DFT results

## Ba2Ir3O8 (C2/m)
HSE06 hybrid DFT results
ω_max(Γ) in HSE06 without LO-TO splitting: 655 cm⁻¹
maximum IR mode intensity calculated with HSE06: 2130 km/mol per formula unit
total IR intensity per unit volume (HSE06): 42.93 km/mol per Å³
relative contribution of the most intense peak to the total infrared intensity at the HSE06 level: 25 %
position of the strongest IR peak (HSE06): 523 cm⁻¹

## ZrBa6O8 (Fm-3m, cubic)
HSE06 hybrid DFT results
ω_max(Γ) in HSE06 without LO-TO splitting: 554 cm⁻¹
maximum IR mode intensity calculated with HSE06: 4234 km/mol per formula unit
total IR intensity per unit volume (HSE06): 37.09 km/mol per Å³
relative contribution of the most intense peak to the total infrared intensity at the HSE06 level: 37 %